Within DFT-r2SCAN, trigonal V3NbAl2N2 (space group P3m1, #156) (under biaxial strain of -1.5% in the (11-20) plane) is found to have a calculated bandgap of 0.00 eV. Within r2SCAN+rVV10, triclinic C16H22O14P4Pr2 (space group P-1, #2) is found to have an elastic stiffness C45 of -2.8 GPa, an elastic stiffness C46 of -0.3 GPa and an elastic stiffness C56 of -1.0 GPa.